{"compound": "YZrZn10", "space_group": "Pmmm", "method": "r2SCAN", "field gradient Vzz (Y) [×10²¹ V/m²]": 2.27, "field gradient's asymmetry (Y)": 0.64, "field gradient Vzz (Zr) [×10²¹ V/m²]": 3.34, "field gradient's asymmetry (Zr)": 0.30, "quadrupole coupling size (Zr) [MHz]": 14.2, "highest NQR line (Zr) [MHz]": 4.19}
{"compound": "Ca2Pd4ZnSb3", "space_group": "P-4m2", "method": "r2SCAN", "field gradient Vzz (Ca) [×10²¹ V/m²]": 0.58, "field gradient's asymmetry (Ca)": 0.33, "quadrupole coupling size (Ca) [MHz]": 0.569, "highest NQR line (Ca) [MHz]": 0.120, "field gradient Vzz (Zn) [×10²¹ V/m²]": 2.25, "field gradient's asymmetry (Zn)": 0.00}
{"compound": "Sc2Rh12Si7", "space_group": "P-3", "method": "r2SCAN", "field gradient Vzz (Sc) [×10²¹ V/m²]": -0.62, "field gradient's asymmetry (Sc)": 0.00, "quadrupole coupling size (Sc) [MHz]": 3.31, "highest NQR line (Sc) [MHz]": 0.710}
{"compound": "Bi3P", "space_group": "R3m", "method": "r2SCAN+rVV10", "field gradient Vzz (P) [×10²¹ V/m²]": -2.99, "field gradient's asymmetry (P)": 0.00}
{"compound": "K2Tl2S3", "space_group": "C2/m", "method": "r2SCAN+rVV10", "field gradient Vzz (K) [×10²¹ V/m²]": 2.98, "field gradient's asymmetry (K)": 0.28, "quadrupole coupling size (K) [MHz]": 4.35, "highest NQR line (K) [MHz]": 2.20, "field gradient Vzz (Tl) [×10²¹ V/m²]": -22.7, "field gradient's asymmetry (Tl)": 0.01}
{"compound": "Cs3GeSe3", "space_group": "C2/m", "method": "r2SCAN+rVV10", "field gradient Vzz (Ge) [×10²¹ V/m²]": -2.97, "field gradient's asymmetry (Ge)": 0.01, "quadrupole coupling size (Ge) [MHz]": 14.1, "highest NQR line (Ge) [MHz]": 2.35}
{"compound": "YHf2Cu6", "space_group": "P6/mmm", "method": "r2SCAN", "field gradient Vzz (Cu) [×10²¹ V/m²]": 7.09, "field gradient's asymmetry (Cu)": 0.32, "quadrupole coupling size (Cu) [MHz]": 37.7, "highest NQR line (Cu) [MHz]": 19.2}
{"compound": "Ho3CuSiS7", "space_group": "P63", "method": "r2SCAN", "field gradient Vzz (Cu) [×10²¹ V/m²]": 9.34, "field gradient's asymmetry (Cu)": 0.00, "quadrupole coupling size (Cu) [MHz]": 49.7, "highest NQR line (Cu) [MHz]": 24.8, "field gradient Vzz (Si) [×10²¹ V/m²]": -0.90, "field gradient's asymmetry (Si)": 0.00}